La<sub>2</sub>Rh<sub>3</sub>Sb<sub>2</sub> (space group I2<sub>1</sub>3); r2SCAN; plasma frequency 1.38 eV; v<sub>F</sub>,rms 2.20 ×10⁵ m/s; figure of merit ρ<sub>0λ</sub> 62.1 ×10⁻¹⁶ Ω m²
Nd<sub>2</sub>Co<sub>12</sub>P<sub>7</sub> (space group P-6); r2SCAN; plasma frequency 1.53 eV; v<sub>F</sub>,rms 1.66 ×10⁵ m/s; figure of merit ρ<sub>0λ</sub> 40.5 ×10⁻¹⁶ Ω m²; minimum plasma frequency 1.34 eV; maximum plasma energy ħω_p 1.85 eV; figure of merit ρλ along the optimal transport axis 29.1 ×10⁻¹⁶ Ω m²
EuCo<sub>3</sub>O<sub>6</sub> (space group C2/m); r²SCAN+U; plasma frequency 0.32 eV; v<sub>F</sub>,rms 0.56 ×10⁵ m/s; figure of merit ρ<sub>0λ</sub> 320 ×10⁻¹⁶ Ω m²; minimum plasma frequency 0.25 eV; maximum plasma energy ħω_p 0.37 eV; figure of merit ρλ along the optimal transport axis 222 ×10⁻¹⁶ Ω m²
Mg<sub>2</sub>NiIn<sub>3</sub> (space group Cmcm); r2SCAN; plasma frequency 4.21 eV; v<sub>F</sub>,rms 7.84 ×10⁵ m/s; figure of merit ρ<sub>0λ</sub> 23.2 ×10⁻¹⁶ Ω m²; minimum plasma frequency 3.62 eV; maximum plasma energy ħω_p 4.97 eV; figure of merit ρλ along the optimal transport axis 17.3 ×10⁻¹⁶ Ω m²
Y<sub>2</sub>Cu<sub>3</sub>AgAl<sub>4</sub> (space group P-4m2); r2SCAN; plasma frequency 5.69 eV; v<sub>F</sub>,rms 7.00 ×10⁵ m/s; figure of merit ρ<sub>0λ</sub> 11.1 ×10⁻¹⁶ Ω m²; minimum plasma frequency 5.04 eV; maximum plasma energy ħω_p 5.99 eV; figure of merit ρλ along the optimal transport axis 9.83 ×10⁻¹⁶ Ω m²
Pd<sub>4</sub>InSe<sub>8</sub> (space group F-43m); r2SCAN; plasma frequency 2.91 eV; v<sub>F</sub>,rms 3.44 ×10⁵ m/s; figure of merit ρ<sub>0λ</sub> 21.3 ×10⁻¹⁶ Ω m²
Ba2SrPd4Sn3 (space group P-4m2); r2SCAN; plasma frequency 2.89 eV; v<sub>F</sub>,rms 3.73 ×10⁵ m/s; figure of merit ρ<sub>0λ</sub> 23.9 ×10⁻¹⁶ Ω m²; minimum plasma frequency 1.82 eV; maximum plasma energy ħω_p 3.30 eV; figure of merit ρλ along the optimal transport axis 18.8 ×10⁻¹⁶ Ω m²
Sc<sub>8</sub>Ni<sub>3</sub> (space group C2/m); r2SCAN; plasma frequency 1.53 eV; v<sub>F</sub>,rms 1.59 ×10⁵ m/s; figure of merit ρ<sub>0λ</sub> 36.4 ×10⁻¹⁶ Ω m²; minimum plasma frequency 1.20 eV; maximum plasma energy ħω_p 1.72 eV; figure of merit ρλ along the optimal transport axis 29.2 ×10⁻¹⁶ Ω m²
MnFe<sub>5</sub>Ge<sub>3</sub> (space group P-31m); r2SCAN; plasma frequency 2.90 eV; v<sub>F</sub>,rms 2.56 ×10⁵ m/s; figure of merit ρ<sub>0λ</sub> 17.3 ×10⁻¹⁶ Ω m²; minimum plasma frequency 2.80 eV; maximum plasma energy ħω_p 3.08 eV; figure of merit ρλ along the optimal transport axis 15.9 ×10⁻¹⁶ Ω m²
Ti4AlGe6Si (space group I-4m2); r2SCAN; plasma frequency 2.30 eV; v<sub>F</sub>,rms 3.75 ×10⁵ m/s; figure of merit ρ<sub>0λ</sub> 36.5 ×10⁻¹⁶ Ω m²; minimum plasma frequency 1.35 eV; maximum plasma energy ħω_p 2.66 eV; figure of merit ρλ along the optimal transport axis 27.5 ×10⁻¹⁶ Ω m²
Hf3NiBe2Al3 (space group P-62m); r2SCAN; plasma frequency 3.11 eV; v<sub>F</sub>,rms 4.22 ×10⁵ m/s; figure of merit ρ<sub>0λ</sub> 22.5 ×10⁻¹⁶ Ω m²; minimum plasma frequency 3.01 eV; maximum plasma energy ħω_p 3.15 eV; figure of merit ρλ along the optimal transport axis 21.9 ×10⁻¹⁶ Ω m²
ScPtZn<sub>2</sub> (space group Pmmn); r2SCAN; plasma frequency 4.25 eV; v<sub>F</sub>,rms 5.20 ×10⁵ m/s; figure of merit ρ<sub>0λ</sub> 15.3 ×10⁻¹⁶ Ω m²; minimum plasma frequency 3.85 eV; maximum plasma energy ħω_p 4.50 eV; figure of merit ρλ along the optimal transport axis 14.4 ×10⁻¹⁶ Ω m²
K<sub>2</sub>ScPaSe<sub>4</sub> (space group P2/m); r²SCAN+rVV10; plasma frequency 1.08 eV; v<sub>F</sub>,rms 1.87 ×10⁵ m/s; figure of merit ρ<sub>0λ</sub> 81.6 ×10⁻¹⁶ Ω m²; minimum plasma frequency 0.13 eV; maximum plasma energy ħω_p 1.54 eV; figure of merit ρλ along the optimal transport axis 43.0 ×10⁻¹⁶ Ω m²
CrPd<sub>6</sub>Sn (space group P4/mmm); r2SCAN; plasma frequency 3.01 eV; v<sub>F</sub>,rms 2.39 ×10⁵ m/s; figure of merit ρ<sub>0λ</sub> 15.3 ×10⁻¹⁶ Ω m²; minimum plasma frequency 2.90 eV; maximum plasma energy ħω_p 3.24 eV; figure of merit ρλ along the optimal transport axis 13.9 ×10⁻¹⁶ Ω m²
Pd4Pt5Ga4 (space group I4/m); r2SCAN; plasma frequency 3.57 eV; v<sub>F</sub>,rms 4.32 ×10⁵ m/s; figure of merit ρ<sub>0λ</sub> 19.2 ×10⁻¹⁶ Ω m²; minimum plasma frequency 3.39 eV; maximum plasma energy ħω_p 3.66 eV; figure of merit ρλ along the optimal transport axis 18.2 ×10⁻¹⁶ Ω m²
SrRu2IrGa4 (space group R-3m); r2SCAN; plasma frequency 4.09 eV; v<sub>F</sub>,rms 4.80 ×10⁵ m/s; figure of merit ρ<sub>0λ</sub> 16.7 ×10⁻¹⁶ Ω m²; minimum plasma frequency 0.98 eV; maximum plasma energy ħω_p 4.96 eV; figure of merit ρλ along the optimal transport axis 11.4 ×10⁻¹⁶ Ω m²